First-principles data

Task: estimate the r²SCAN+rVV10 result for Ba2AuInTe5 in Cmc21.
Answer: electric field gradient V$_{zz}$ at In 0.64 ×10²¹ V/m², EFG asymmetry parameter η at the In site 0.95, magnitude of the In quadrupole coupling constant 12.0 MHz and highest-frequency In NQR line 1.85 MHz

Q: What does DFT-r2SCAN give for ZnNiCe in P$\bar{6}$2m?
A: The electric field gradient V$_{zz}$ at Zn is 1.36 ×10²¹ V/m², the EFG asymmetry parameter η at the Zn site is 0.40, the magnitude of the Zn quadrupole coupling constant is 4.01 MHz and the highest-frequency Zn NQR line is 1.17 MHz.

Q: What does r²SCAN+U+rVV10 give for MnBiFrCl$_6$ in P312?
A: The electric field gradient V$_{zz}$ at Mn is -0.33 ×10²¹ V/m², the EFG asymmetry parameter η at the Mn site is 0.00, the magnitude of the Mn quadrupole coupling constant is 2.64 MHz, the highest-frequency Mn NQR line is 0.791 MHz, the electric field gradient V$_{zz}$ at Cl is -7.48 ×10²¹ V/m² and the EFG asymmetry parameter η at the Cl site is 0.88.

Task: estimate the DFT-r2SCAN result for Cu$_2$Sr$_3$O$_7$ in I4/mmm.
Answer: electric field gradient V$_{zz}$ at Cu 2.81 ×10²¹ V/m², EFG asymmetry parameter η at the Cu site 0.00, magnitude of the Cu quadrupole coupling constant 14.9 MHz and highest-frequency Cu NQR line 7.47 MHz

Q: What does DFT-r2SCAN give for GaInSr in Imm2?
A: The electric field gradient V$_{zz}$ at In is -2.37 ×10²¹ V/m², the EFG asymmetry parameter η at the In site is 0.50, the magnitude of the In quadrupole coupling constant is 44.2 MHz, the highest-frequency In NQR line is 7.22 MHz, the electric field gradient V$_{zz}$ at Ga is -1.31 ×10²¹ V/m² and the EFG asymmetry parameter η at the Ga site is 0.30.

Q: What does r²SCAN+rVV10 give for C$_9$H$_6$IN in P2$_1$/c?
A: The electric field gradient V$_{zz}$ at N is -8.73 ×10²¹ V/m², the EFG asymmetry parameter η at the N site is 0.23, the magnitude of the N quadrupole coupling constant is 4.31 MHz, the highest-frequency N NQR line is 3.48 MHz, the electric field gradient V$_{zz}$ at I is 113 ×10²¹ V/m² and the EFG asymmetry parameter η at the I site is 0.10.

Task: estimate the DFT-r2SCAN result for CuRuY$_2$C in P4/mmm.
Answer: electric field gradient V$_{zz}$ at Cu 0.89 ×10²¹ V/m², EFG asymmetry parameter η at the Cu site 0.00, magnitude of the Cu quadrupole coupling constant 4.75 MHz, highest-frequency Cu NQR line 2.38 MHz, electric field gradient V$_{zz}$ at C -3.47 ×10²¹ V/m² and EFG asymmetry parameter η at the C site 0.00

Q: What does DFT-r2SCAN give for K2LiTaO4 in I-4?
A: The electric field gradient V$_{zz}$ at Li is 0.167 ×10²¹ V/m², the EFG asymmetry parameter η at the Li site is 0.00, the magnitude of the Li quadrupole coupling constant is 0.161 MHz, the highest-frequency Li NQR line is 0.081 MHz, the electric field gradient V$_{zz}$ at Ta is 9.04 ×10²¹ V/m² and the EFG asymmetry parameter η at the Ta site is 0.00.

Q: What does DFT-r2SCAN give for Bi$_2$Pd$_8$Sb in C2/m?
A: The electric field gradient V$_{zz}$ at Bi is -16.9 ×10²¹ V/m², the EFG asymmetry parameter η at the Bi site is 0.40, the magnitude of the Bi quadrupole coupling constant is 172 MHz, the highest-frequency Bi NQR line is 28.3 MHz, the electric field gradient V$_{zz}$ at Sb is -6.42 ×10²¹ V/m² and the EFG asymmetry parameter η at the Sb site is 0.26.

Task: estimate the DFT-r2SCAN result for Zn$_6$Ca$_5$Ba in Cmmm.
Answer: electric field gradient V$_{zz}$ at Ba -1.93 ×10²¹ V/m², EFG asymmetry parameter η at the Ba site 0.90, magnitude of the Ba quadrupole coupling constant 11.0 MHz and highest-frequency Ba NQR line 6.21 MHz

Q: What does DFT-r2SCAN give for Sn$_6$Ti$_6$Hf in P6/mmm?
A: The electric field gradient V$_{zz}$ at Hf is -10.6 ×10²¹ V/m², the EFG asymmetry parameter η at the Hf site is 0.00, the magnitude of the Hf quadrupole coupling constant is 864 MHz, the highest-frequency Hf NQR line is 185 MHz, the electric field gradient V$_{zz}$ at Ti is -3.98 ×10²¹ V/m² and the EFG asymmetry parameter η at the Ti site is 0.50.

Q: What does r²SCAN+rVV10 give for SnCuTlCl$_6$ in P$\bar{3}$1c?
A: The electric field gradient V$_{zz}$ at Tl is -5.29 ×10²¹ V/m², the EFG asymmetry parameter η at the Tl site is 0.00, the electric field gradient V$_{zz}$ at Cu is 1.54 ×10²¹ V/m², the EFG asymmetry parameter η at the Cu site is 0.00, the magnitude of the Cu quadrupole coupling constant is 8.19 MHz and the highest-frequency Cu NQR line is 4.09 MHz.

Task: estimate the r²SCAN+rVV10 result for PtBaCl$_6$ in R$\bar{3}$m.
Answer: electric field gradient V$_{zz}$ at Ba -8.66 ×10²¹ V/m², EFG asymmetry parameter η at the Ba site 0.00, magnitude of the Ba quadrupole coupling constant 49.4 MHz, highest-frequency Ba NQR line 24.7 MHz, electric field gradient V$_{zz}$ at Cl 27.3 ×10²¹ V/m² and EFG asymmetry parameter η at the Cl site 0.30

Task: estimate the DFT-r2SCAN result for NbRh2Pt6 in P42/mnm.
Answer: electric field gradient V$_{zz}$ at Nb -0.84 ×10²¹ V/m², EFG asymmetry parameter η at the Nb site 0.72, magnitude of the Nb quadrupole coupling constant 6.48 MHz and highest-frequency Nb NQR line 1.03 MHz

Task: estimate the DFT-r2SCAN result for UPaMgO$_6$ in P$\bar{3}$1c.
Answer: electric field gradient V$_{zz}$ at Mg 0.27 ×10²¹ V/m², EFG asymmetry parameter η at the Mg site 0.00, magnitude of the Mg quadrupole coupling constant 1.28 MHz, highest-frequency Mg NQR line 0.384 MHz, electric field gradient V$_{zz}$ at O -2.01 ×10²¹ V/m² and EFG asymmetry parameter η at the O site 0.57

Q: What does DFT-r2SCAN give for ScLaS$_2$ in R3m?
A: The electric field gradient V$_{zz}$ at La is -6.36 ×10²¹ V/m², the EFG asymmetry parameter η at the La site is 0.00, the magnitude of the La quadrupole coupling constant is 31.7 MHz, the highest-frequency La NQR line is 6.79 MHz, the electric field gradient V$_{zz}$ at Sc is -0.53 ×10²¹ V/m² and the EFG asymmetry parameter η at the Sc site is 0.00.

Q: What does DFT-r2SCAN give for InBa$_2$O$_4$ in I4/mmm?
A: The electric field gradient V$_{zz}$ at Ba is -3.58 ×10²¹ V/m², the EFG asymmetry parameter η at the Ba site is 0.00, the magnitude of the Ba quadrupole coupling constant is 20.4 MHz, the highest-frequency Ba NQR line is 10.2 MHz, the electric field gradient V$_{zz}$ at In is 0.69 ×10²¹ V/m² and the EFG asymmetry parameter η at the In site is 0.00.

Task: estimate the r²SCAN+rVV10 result for V$_2$CTe$_2$ in P$\bar{3}$m1.
Answer: electric field gradient V$_{zz}$ at V 0.59 ×10²¹ V/m², EFG asymmetry parameter η at the V site 0.00, magnitude of the V quadrupole coupling constant 0.739 MHz, highest-frequency V NQR line 0.158 MHz, electric field gradient V$_{zz}$ at C 0.28 ×10²¹ V/m² and EFG asymmetry parameter η at the C site 0.00

Q: What does DFT-r2SCAN give for RuMgY$_3$ in Fmmm?
A: The electric field gradient V$_{zz}$ at Mg is -0.45 ×10²¹ V/m², the EFG asymmetry parameter η at the Mg site is 0.31, the magnitude of the Mg quadrupole coupling constant is 2.17 MHz, the highest-frequency Mg NQR line is 0.638 MHz, the electric field gradient V$_{zz}$ at Ru is 11.0 ×10²¹ V/m² and the EFG asymmetry parameter η at the Ru site is 0.80.

Task: estimate the DFT-r2SCAN result for CuMg$_3$Y$_3$Ge$_2$ in P$\bar{6}$2m.
Answer: electric field gradient V$_{zz}$ at Y -3.00 ×10²¹ V/m², EFG asymmetry parameter η at the Y site 0.46, electric field gradient V$_{zz}$ at Mg 0.73 ×10²¹ V/m², EFG asymmetry parameter η at the Mg site 0.93, magnitude of the Mg quadrupole coupling constant 3.54 MHz and highest-frequency Mg NQR line 0.946 MHz

Q: What does DFT-r2SCAN give for Ba2TaO4 in I4/mmm?
A: The electric field gradient V$_{zz}$ at Ba is -3.74 ×10²¹ V/m², the EFG asymmetry parameter η at the Ba site is 0.00, the magnitude of the Ba quadrupole coupling constant is 21.3 MHz, the highest-frequency Ba NQR line is 10.7 MHz, the electric field gradient V$_{zz}$ at Ta is -8.26 ×10²¹ V/m² and the EFG asymmetry parameter η at the Ta site is 0.00.

Task: estimate the r²SCAN+U result for PbNiS$_2$O$_8$ in C2/m.
Answer: electric field gradient V$_{zz}$ at Pb -19.5 ×10²¹ V/m², EFG asymmetry parameter η at the Pb site 0.16, electric field gradient V$_{zz}$ at Ni -1.84 ×10²¹ V/m², EFG asymmetry parameter η at the Ni site 0.15, magnitude of the Ni quadrupole coupling constant 7.21 MHz and highest-frequency Ni NQR line 3.62 MHz

Task: estimate the DFT-r2SCAN result for SrPt2GeSi in #129.
Answer: electric field gradient V$_{zz}$ at Si -2.79 ×10²¹ V/m² and EFG asymmetry parameter η at the Si site 0.00

Q: What does r²SCAN+U give for Sn$_2$FeF$_6$ in P2$_1$/c?
A: The electric field gradient V$_{zz}$ at Fe is 18.9 ×10²¹ V/m², the EFG asymmetry parameter η at the Fe site is 0.10, the electric field gradient V$_{zz}$ at Sn is -23.6 ×10²¹ V/m² and the EFG asymmetry parameter η at the Sn site is 0.09.